{"compound": "CoAl3O6", "space_group": "R3", "method": "r²SCAN+U", "volume of the conventional unit cell (hexagonal axes) [Å³]": 255.6, "number of formula units Z": 3}
{"compound": "Ga4SeSTe4", "space_group": "P1", "method": "GGA-PBEsol", "volume of the unit cell [Å³]": 285.5, "number of atoms in the cell": 10}
{"compound": "Ag", "space_group": "Im-3m", "method": "GFN1-xTB (tight binding)", "unit cell volume [Å³]": 38.13, "number of atoms in the cell": 2}
{"compound": "cesium manganese titanium selenide (CsMnTiSe3)", "space_group": "Cmcm", "method": "r²SCAN+rVV10", "unit cell volume [Å³]": 634.8, "number of formula units Z": 4}
{"compound": "lanthanum molybdenum phosphide (LaMoP3)", "space_group": "Ama2", "method": "GGA-PBEsol", "unit cell volume (Z = 4) [Å³]": 466.0, "volume per atom [Å³]": 23.30}
{"compound": "intermetallic Ag5Pd3Al", "space_group": "Imm2", "method": "GGA-PBEsol", "cell volume [Å³]": 280.5, "number of atoms in the cell": 18}
{"compound": "intermetallic Mg6La4CdAg", "space_group": "Fmm2", "method": "HSEsol", "conventional cell volume (Z = 4) [Å³]": 1287}
{"compound": "SiGe", "space_group": "P-3m1", "method": "GFN1-xTB (tight binding)", "conventional cell volume (4 atoms) [Å³]": 92.19}
{"compound": "rubidium potassium lithium iodide (Rb3K4LiI8)", "space_group": "R-3m", "method": "r²SCAN+rVV10", "cell volume V (hexagonal axes) [Å³]": 2080, "number of formula units Z": 3}
{"compound": "HfWSe2Te2", "space_group": "P2/m", "method": "MACE-MPA-0 (machine-learned potential)", "conventional cell volume [Å³]": 155.5, "number of formula units Z": 1}
{"compound": "CaMg15Ge16AsN31", "space_group": "P1", "method": "r2SCAN meta-GGA", "volume of the conventional unit cell (Z = 1) [Å³]": 775.7, "volume per atom [Å³]": 12.12}
{"compound": "Pb3FeAs8O24", "space_group": "P2/m", "method": "r²SCAN+U", "volume of the unit cell (36 atoms) [Å³]": 436.7}
{"compound": "intermetallic Ta6W5Ir", "space_group": "Immm", "method": "r2SCAN meta-GGA", "unit cell volume (Z = 2) [Å³]": 399.6, "volume per atom [Å³]": 16.65}
{"compound": "Y2GeCl2", "space_group": "R-3m", "method": "r²SCAN+rVV10", "cell volume V (hexagonal axes, 15 atoms) [Å³]": 394.5}
{"compound": "scandium titanium nitride (ScTi4N5)", "space_group": "R-3m", "method": "r2SCAN meta-GGA", "cell volume V (hexagonal axes) [Å³]": 294.0, "number of atoms in the cell": 30}
{"compound": "titanium chromium selenide (TiCr5Se6)", "space_group": "P-31m", "method": "r2SCAN meta-GGA", "remark": "doubtful", "volume of the unit cell (12 atoms) [Å³]": 226.6}
{"compound": "LiYMgB2N4", "space_group": "P2/m", "method": "r2SCAN meta-GGA", "unit-cell volume (18 atoms) [Å³]": 227.3}
{"compound": "bismuth gallium telluride (Bi3GaTe6)", "space_group": "P3m1", "method": "r²SCAN+rVV10", "volume of the conventional unit cell (10 atoms) [Å³]": 344.0}
{"compound": "intermetallic BaCdGa3", "space_group": "I-4m2", "method": "HSE06 hybrid DFT", "unit cell volume (Z = 2) [Å³]": 239.3}
{"compound": "cadmium zinc oxide (CdZn3O4)", "space_group": "P-43m", "method": "GGA-PBE", "volume of the conventional unit cell [Å³]": 107.7, "number of formula units Z": 1}
{"compound": "intermetallic WAl12", "space_group": "Im-3", "method": "GGA-PBE", "unit-cell volume (Z = 2) [Å³]": 437.8}
{"compound": "fcc W", "method": "WC", "unit cell volume [Å³]": 64.25, "number of atoms in the cell": 4}
{"compound": "Sb2O2Se", "space_group": "I4/mmm", "method": "MACE-MPA-0 (machine-learned potential)", "unit cell volume [Å³]": 174.9, "number of atoms in the cell": 10, "volume per atom [Å³]": 17.49}
{"compound": "titanium ruthenium oxide (TiRuO4)", "space_group": "Cmmm", "method": "GGA-PBE", "unit cell volume (Z = 2) [Å³]": 129.4}
{"compound": "MgCdB4H16", "space_group": "Cmm2", "method": "r²SCAN+D3(BJ)", "volume of the conventional unit cell [Å³]": 382.6, "number of atoms in the cell": 44}
{"compound": "technetium fluoride (TcF4)", "space_group": "I4/mmm", "method": "optB86b-vdW", "cell volume (10 atoms) [Å³]": 124.1}
{"compound": "W2CoCu", "space_group": "P4/mmm", "method": "PET-OMat-S (machine-learned potential)", "cell volume V [Å³]": 54.46, "number of formula units Z": 1}
{"compound": "potassium lanthanum selenide (KLaSe2)", "space_group": "R-3m", "method": "GGA-PBE", "unit cell volume (hexagonal axes) [Å³]": 395.2, "number of atoms in the cell": 12, "volume per atom [Å³]": 32.93}
{"compound": "Sr5Si2P", "space_group": "I4/mcm", "method": "r²SCAN+rVV10", "volume of the conventional unit cell (32 atoms) [Å³]": 976.0}
{"compound": "zinc thorium bromide (ZnThBr6)", "space_group": "C2/m", "method": "rVV10", "volume of the conventional unit cell [Å³]": 512.4, "number of formula units Z": 2}
{"compound": "intermetallic CrCo10Cu4Sn5", "space_group": "R-3m", "method": "GGA-PBE", "unit cell volume (hexagonal axes, Z = 3) [Å³]": 793.2, "volume per atom [Å³]": 13.22}
{"compound": "strontium oxide (SrO2)", "space_group": "Pa-3", "method": "MACE-MPA-0 (machine-learned potential)", "unit cell volume (Z = 4) [Å³]": 191.8, "volume per atom [Å³]": 15.99}